Calculated properties

Formula	Space group	Theory	Result
HYO₂	#31	MACE-MPA-0 (machine-learned potential)	unit-cell volume 94.80 Å³; number of formula units Z 2; volume per atom 11.85 Å³
3R-copper scandium oxide	-	MACE-MPA-0+D3(BJ) (machine-learned potential)	unit-cell volume (hexagonal axes) 153.7 Å³; number of atoms in the cell 12
Hf2ZrNbO8	C222	LDA	unit-cell volume (24 atoms) 322.0 Å³
ScZr₂Ni₉	#194	r²SCAN	unit-cell volume 305.0 Å³; number of atoms in the cell 24; volume per atom 12.71 Å³